compound  space group  functional  remark  result
CeCo2Al3  P6/mmm, #191  PBEsol  another spin order may be lower  total spin moment per formula unit 0.57 μB
tetragonal LaVO4  I4_1/amd, #141  r²SCAN+U  -  net moment 0.00 μB per formula unit
Ba3SrFe2O9  P-3m1, #164  r²SCAN+U  -  total magnetic moment per formula unit 0.00 μB
LiVSiO4  Cmcm, #63  r2SCAN  -  total magnetic moment 0.00 μB per formula unit
(SeS7)2(I2)  C2/m, #12  r²SCAN+D4  -  net magnetic moment per formula unit 0.00 μB
BiSbTe3  P2/m, #10  r²SCAN+rVV10  -  total spin moment 0.00 μB per formula unit
Ni3SO6  R3, #146  LAK  another spin order may be lower  total magnetic moment 2.0 μB/formula unit
KBeSb  P6_3/mmc, #194  r²SCAN+rVV10  -  magnetic moment per formula unit 0.00 μB
Cs2SnBi2  Ibam  r²SCAN+rVV10  -  net magnetic moment 0.00 μB/formula unit
BaCu2SeS  Pnma, #62  r²SCAN+rVV10  -  magnetic moment per formula unit 0.00 μB
MgNpTiO6  P-31c, #163  r2SCAN  -  net magnetic moment 0.00 μB/formula unit
La2Ti2Ta2N5  R-3m, #166  r2SCAN  -  magnetic moment 0.00 μB per formula unit
CaCo2SiAs  P4/mmm, #123  r2SCAN  -  magnetic moment 0.00 μB per formula unit
BaAcGe3  Fddd  HSE06  -  magnetic moment 0.00 μB/formula unit
Ta7Sn2H  I4/mmm, #139  r2SCAN  -  net moment 0.00 μB/formula unit
LaAc3Te6  R-3c, #167  r²SCAN+rVV10  -  net moment 0.00 μB/formula unit